Calculated properties

Calculations on a randomly substituted solid solution of GaP$_{0.967}$N$_{0.033}$ (space group P6$_3$mc) with r²SCAN yield a mixing energy of 20.7 meV/atom, an interaction parameter of 1.283 eV per shared site, a density of 4.18 g/cm³ and a volume above Vegard's law of -0.1 %.
With r2SCAN+U, we obtain for a randomly substituted solid solution of Mo$_{0.5}$Rh$_{0.5}$O$_2$ (space group P4$_2$/mnm) a mixing energy of -25.0 meV/atom, an interaction parameter of -0.300 eV per shared site, a net spin moment of 0.26 μB/atom, a density of 6.66 g/cm³ and a volume above Vegard's law of -0.5 %.
With r2SCAN+rVV10, we obtain for a random alloy of In0.896Ga0.104Se (space group P-6m2) a mixing energy of 4.2 meV/atom, an interaction parameter of 0.091 eV per shared site, a density of 5.42 g/cm³ and a volume above Vegard's law of 0.2 %.
Calculations on a randomly substituted solid solution of Zn$_{0.875}$Ni$_{0.125}$O (space group P6$_3$mc) with r²SCAN yield a mixing energy of 40.3 meV/atom, an interaction parameter of 0.737 eV per shared site, a density of 5.68 g/cm³ and a volume above Vegard's law of 2.7 %.
With r²SCAN, we obtain for a random alloy of Mo0.238V0.762Si2 (space group P6222) a mixing energy of 0.4 meV/atom, an interaction parameter of 0.007 eV per shared site, a net spin moment of 0.00 μB/atom, a density of 5.13 g/cm³ and a volume above Vegard's law of 0.2 %.
With r²SCAN, we obtain for a random alloy of LaRu1.5Pt0.5 (space group Fd-3m) a mixing energy of -38.1 meV/atom, an interaction parameter of -0.305 eV per shared site, a density of 11.2 g/cm³ and a volume above Vegard's law of 0.0 %.
With r²SCAN, we obtain for a random alloy of Ta0.75Ti0.25B2 (space group P6/mmm) a mixing energy of -25.4 meV/atom, an interaction parameter of -0.406 eV per shared site, a density of 10.45 g/cm³ and a volume above Vegard's law of 0.1 %.
Calculations on a randomly substituted solid solution of ZnSn$_{0.25}$Ge$_{0.75}$P$_2$ (space group I$\bar{4}$2d) with r²SCAN yield a mixing energy of 7.2 meV/atom, an interaction parameter of 0.153 eV per shared site, a density of 4.27 g/cm³ and a volume above Vegard's law of 0.1 %.
Calculations on a randomly substituted solid solution of (As$_{0.875}$Ni$_{0.125}$)$_2$Se$_3$ (space group P2$_1$/c) with r2SCAN+rVV10 yield a mixing energy of 60.5 meV/atom, an interaction parameter of 1.382 eV per shared site, a net spin moment of 0.05 μB/atom, a density of 5.08 g/cm³ and a volume above Vegard's law of -0.4 %.
With r2SCAN+rVV10, we obtain for a random alloy of CdTe0.486S0.514 (space group F-43m) a mixing energy of 26.2 meV/atom, an interaction parameter of 0.210 eV per shared site, a density of 5.41 g/cm³ and a volume above Vegard's law of -0.6 %.
With r2SCAN+rVV10, we obtain for a random alloy of W0.5Mo0.5S2 (space group P63/mmc) a mixing energy of -1.7 meV/atom, an interaction parameter of -0.020 eV per shared site, a density of 6.24 g/cm³ and a volume above Vegard's law of 0.0 %.
With r2SCAN+rVV10, we obtain for a randomly substituted solid solution of Pb$_{0.733}$Y$_{0.267}$Te (space group Fm$\bar{3}$m) (remark: The cell didn't keep the structure that is given, since its atoms moved up to 1.7 Å from their sites, so its values are those of a distorted form) a mixing energy of -10.3 meV/atom, an interaction parameter of -0.106 eV per shared site, a density of 7.50 g/cm³ and a volume above Vegard's law of 2.7 %.